Calculated properties

Task: estimate the r2SCAN+U result for MgMn2Fe2(PO4)4 [Pm].
Answer: formation energy -2.34 eV/atom